First-principles data

Compound & Space group & System & Theory & Remark & Result \\
\hline
ScNiZn & No. 63 & - & DFT-r2SCAN & - & modulus of rigidity (G) 52.3 GPa; Young's modulus 136 GPa; Poisson ratio 0.30; ρ 6.13 g cm⁻³; K 115 GPa; universal anisotropy index A^U 0.37 \\
C$_{2}$H$_{3}$CuN$_{4}$ & No. 14 & - & r2SCAN+rVV10 & - & theoretical energy band gap 2.56 eV \\
ThOTe(001) [P4/nmm]/YNiSb(100) [F-43m] & - & - & r2SCAN+rVV10 & - & interfacial work of separation 1.02 J m⁻²; minimum distance across the interface d$_{min}$ 2.53 Å; interface dipole potential step ΔV 0.928 eV \\
Tl3InBr4 & I4/mmm & - & r2SCAN+rVV10 & - & ΔE$_{f}$ -0.86 eV atom⁻¹ \\
Cs$_{2}$TaNbO$_{6}$ & No. 38 & - & DFT-PBEsol & - & ΔE$_{f}$ -2.50 eV atom⁻¹ \\
Ba$_{3}$Mn$_{2}$PtO$_{9}$(10-11) surface & No. 166 & BaO termination above Ba, from the bulk band edges & DFT-HSE06 & - & surface ionization energy 4.44 eV \\
melt-quenched amorphous Hf$_{31.9}$Al$_{3.5}$O$_{55.5}$N$_{9}$ & - & - & r2SCAN+rVV10 & a learned potential made the glass; this method failed its lab check; its conductivities tend to be low & thermal conductivity at 100 K from Allen-Feldman theory 0.390 W/m·K; thermal conductivity at 150 K from Allen-Feldman theory 0.537 W/m·K; thermal conductivity at 200 K from Allen-Feldman theory 0.653 W/m·K; thermal conductivity at 250 K from Allen-Feldman theory 0.740 W/m·K; thermal conductivity at 400 K from Allen-Feldman theory 0.885 W/m·K; thermal conductivity at 500 K from Allen-Feldman theory 0.931 W/m·K \\
Mg$_{2}$Ir$_{3}$PdSi$_{4}$ & No. 115 & - & DFT-r2SCAN & - & compression modulus 170 GPa \\
NiS$_{2}$ & No. 166 & - & r2SCAN+rVV10 & - & ρλ along the worst axis 43.3 ×10⁻¹⁶ Ω m² \\
Y$_{4}$Ru$_{3}$Ga & No. 123 & - & DFT-r2SCAN & - & imaginary dielectric function ε$_{2}$ (interband only) at 0.5 eV 50; imaginary dielectric function ε$_{2}$ (interband only) at 0.75 eV 30; imaginary dielectric function ε$_{2}$ (interband only) at 1 eV 27; imaginary dielectric function ε$_{2}$ (interband only) at 1.25 eV 24; imaginary dielectric function ε$_{2}$ (interband only) at 1.5 eV 19; imaginary dielectric function ε$_{2}$ (interband only) at 2 eV 15 \\
Rb$_{4}$Ag$_{4}$BrF$_{15}$ & No. 8 & - & DFT-r2SCAN & - & ΔE$_{f}$ -1.85 eV atom⁻¹ \\
HgCdTe$_{2}$(100) [P-4m2] [zincblende (110)]/AlP(110) [F-43m] & - & - & r2SCAN+rVV10 & - & interfacial work of separation 0.710 J m⁻²; minimum distance across the interface d$_{min}$ 2.42 Å; interface dipole potential step ΔV -0.369 eV \\
Y$_{3}$Sb$_{2}$Te & No. 71 & - & r2SCAN+rVV10 & - & mean atomic volume 29.4 Å³/atom \\
Na$_{2}$MgZn$_{2}$Se$_{4}$ & No. 12 & - & DFT-r2SCAN & - & ΔE$_{f}$ -1.10 eV atom⁻¹ \\
B20 PdAl & - & under +1.5% shear between [110] and [001] & DFT-r2SCAN & - & frequency of the lowest Γ-point optical mode (negative values denote imaginary frequencies) 131.4 cm^-1 \\
YCoGe$_{2}$ & No. 63 & - & DFT-r2SCAN & - & R at λ = 450 nm 42 %; R at λ = 550 nm 38 %; R at λ = 633 nm 41 %; R at λ = 650 nm 42 % \\
ScGa$_{7}$N$_{8}$ & No. 8 & N-site vacancy (V$_{N}$), 2a site, fractional coordinates 0.76, 0, 0.65, growth limit where the defect forms most readily & r2SCAN with HSE06 band edges & further charges may be stable & E$_{form}$ at the VBM (q = +3) -1.51 eV; E$_{form}$ at the VBM (q = +2) -1.09 eV; E$_{form}$ at the VBM (q = +1) -0.39 eV; E$_{form}$ at the VBM (q = 0) 2.43 eV; E$_{form}$ at the VBM (q = -1) 5.76 eV; E$_{form}$ at the VBM (q = -2) 9.36 eV \\
Ti2MnNi2CoAl2 & P-4m2 & - & PET-OMat-S (machine-learned potential) & without LO-TO splitting & highest-frequency Γ mode without LO–TO splitting 370 cm^-1 \\
W$_{3}$Mo & No. 10 & - & DFT-r2SCAN & - & ρλ along the worst axis 8.62 ×10⁻¹⁶ Ω m² \\
BaCeCuSeS$_{2}$ & No. 63 & - & r2SCAN+rVV10 shifted to the HSE06 gap & - & theoretical E$_{onset}$ − E$_{g}$ 0.81 eV; threshold energy for direct absorption of 10 per micrometer 4.43 eV; optical absorption coefficient for vertical transitions at a wavelength of 589 nm 0.00 per μm; theoretical maximum power conversion efficiency of a 0.5 μm thick solar cell from direct absorption 4.8 % \\
Li4UO5 & I4/m & - & DFT-r2SCAN & - & mean vibrational wavenumber of the Li sublattice 332 cm^-1; mean vibrational wavenumber of the U sublattice 165 cm^-1; mean vibrational wavenumber of the O sublattice 374 cm^-1 \\
CaRhAs$_{2}$ & No. 62 & - & DFT-r2SCAN & - & EFG V$_{zz}$ (Ca) -1.03 ×10²¹ V/m²; asymmetry parameter η of the Ca EFG tensor 0.63; magnitude of the Ca quadrupole coupling constant 1.01 MHz; highest NQR transition frequency for Ca 0.208 MHz; EFG V$_{zz}$ (Rh) 1.40 ×10²¹ V/m²; asymmetry parameter η of the Rh EFG tensor 0.28 \\
UTe2I2 & C2/m & - & r2SCAN+rVV10 & - & net magnetization 0.00 μ_B/atom \\
Li$_{2}$YAu$_{4}$ & No. 139 & - & DFT-r2SCAN & - & modulus of rigidity (G) 24 GPa; Young's modulus 66 GPa \\